Task: estimate the a learned potential, harmonic, on a structure that the potential relaxed and DFT didn't result for BiMoO4 (space group #63).
Answer: first phononic band gap edge ratio from a machine-learned interatomic potential (upper/lower, 1 when there is no gap) 1, zero-point vibrational energy (ZPVE) from a machine-learning interatomic potential 62.3 meV/atom and MLIP vibrational entropy S_vib at 298 K 129.0 J/(mol K)

Task: estimate the r2SCAN+rVV10 result for amorphous Si52Ca29P11B8 oxide (remark: a learned potential made the glass).
Answer: S_vib(300 K) 1.91 k_B per atom and zero-point energy 96.6 meV/atom

Task: estimate the r²SCAN result for ordered W0.2Mo0.8 (space group #12).
Answer: distance to the convex hull 3 meV/atom, cohesive energy (E_coh) 6.10 eV atom⁻¹, Fermi-level density of states 0.52 per eV per atom, bare linear specific-heat coefficient γ_b 1.22 mJ/(mol K²), mass density 12.01 g/cc and SOC-corrected formation energy 0.005 eV atom⁻¹

Q: What does PBEsol+DMFT give for HfRhGe (space group #189)?
A: The Sommerfeld constant is 4.851 mJ/(mol K²).

Task: estimate the PBEsol+DMFT result for HfZrVS6 (space group R3) (on the lattice of HfZrVSe6).
Answer: Sommerfeld constant 68.571 mJ/(mol K²)

Q: What does r²SCAN give for FeRhSi (space group P4/nmm)?
A: The distance to the convex hull is 22 meV/atom, the cohesive energy (E_coh) is 5.50 eV atom⁻¹, the Fermi-level density of states is 0.26 per eV per atom, the bare linear specific-heat coefficient γ_b is 1.83 mJ/(mol K²) and the mass density is 8.17 g/cc.

Task: estimate the r²SCAN result for Li4PaS5 (space group #87).
Answer: distance to the convex hull 102 meV/atom, cohesive energy (E_coh) 4.23 eV atom⁻¹, Fermi-level density of states 0.41 per eV per atom, bare linear specific-heat coefficient γ_b 9.7 mJ/(mol K²), mass density 3.73 g/cc and SOC-corrected formation energy -1.487 eV atom⁻¹

Q: What does r²SCAN give for MgNi3Si2 (space group #191)?
A: The distance to the convex hull is 34 meV/atom, the cohesive energy (E_coh) is 4.63 eV atom⁻¹, the Fermi-level density of states is 0.55 per eV per atom, the bare linear specific-heat coefficient γ_b is 7.74 mJ/(mol K²) and the mass density is 5.56 g/cc.

Q: What does PBEsol+DMFT give for D019 Ti3Al?
A: The Sommerfeld constant is 7.784 mJ/(mol K²).

Q: What does r²SCAN give for SrCaZn2Ge2 (space group #164)?
A: The distance to the convex hull is 0.0 meV/atom, the cohesive energy (E_coh) is 3.06 eV atom⁻¹, the Fermi-level density of states is 0.11 per eV per atom, the bare linear specific-heat coefficient γ_b is 1.56 mJ/(mol K²) and the mass density is 4.86 g/cc.

Task: estimate the r²SCAN result for Mg2Ni3Ge (space group #194).
Answer: distance to the convex hull 0.0 meV/atom, cohesive energy (E_coh) 3.89 eV atom⁻¹, Fermi-level density of states 0.39 per eV per atom, bare linear specific-heat coefficient γ_b 5.58 mJ/(mol K²) and mass density 6.15 g/cc

Q: What does r²SCAN give for CuMnAsS4 (space group #74)?
A: The constant-volume heat capacity (Cv, 50 K) is 38.5 J/(mol K), the constant-volume heat capacity (Cv, 100 K) is 95.9 J/(mol K), the constant-volume heat capacity (Cv, 200 K) is 145.6 J/(mol K), the constant-volume heat capacity (Cv, 298 K) is 160.3 J/(mol K), the constant-volume heat capacity (Cv, 600 K) is 170.8 J/(mol K) and the constant-volume heat capacity (Cv, 1000 K) is 172.9 J/(mol K).